Calculated properties

At the r2SCAN+U+rVV10 level, C7H13FeNO9 (P-1, triclinic) shows a formation energy per atom of -0.82 eV per atom.
According to r2SCAN+U, F6 Mg1 Na2 Ni1 (P21/c, monoclinic) has a formation energy per atom of -3.06 eV per atom.
At the r2SCAN level, AgGa (Pmmn) shows a formation energy per atom of 0.02 eV per atom.
At the r2SCAN level, F5 Pd1 Sr1 (C2/c, monoclinic) shows a formation energy per atom of -2.66 eV per atom.
At the PBEsol level, Cu1 Sr1 (I4/mmm, tetragonal) shows a formation energy per atom of 0.04 eV per atom.
At the r2SCAN+rVV10 level, SrSb (P63/mmc) shows a formation energy per atom of -1.14 eV per atom.
At the r2SCAN level, Co1 Cu3 La2 (Pmm2, orthorhombic) shows a formation energy per atom of -0.08 eV per atom.
According to HSE06, Ni1 Ru3 Ti2 (R-3m, rhombohedral) (remark: doubtful: it includes the strain energy of another functional's geometry) has a formation energy per atom of -0.22 eV per atom.
At the vdW-DF3-opt2 level, ordered Hf0.5Zr0.25Ti0.25N (P3m1, trigonal) shows a formation energy per atom of -1.90 eV per atom.
At the PBEsol level, Ca1 Cu3 Si2 (P6/mmm, hexagonal) shows a formation energy per atom of -0.27 eV per atom.
At the MACE-MPA-0+D3(BJ) (machine-learned potential) level, K2SnGeBr6 (R3) shows a formation energy per atom of -1.39 eV per atom.
At the HSE06 level, Be2 Cd3 S4 Te1 (R3m, rhombohedral) shows a formation energy per atom of -0.74 eV per atom.